Simulation summary

compound  symmetry  method  momentum relaxation time of holes [fs]  hole mobility from full matrix elements, along the best axis [cm²/(V s)]  size of the Seebeck coefficient with 10¹⁸ holes per cm³, by that model [μV/K]  holes' density-of-states mass on HSE06's bands [mₑ]  weighted electron mobility, the mobility times the density-of-states mass to the power 3/2 [cm²/(V s)]  weighted hole mobility, the mobility times the density-of-states mass to the power 3/2 [cm²/(V s)]
MgP4  P21/c  PBEsol, with HSE06's band energies  44  250  370  0.52  94  60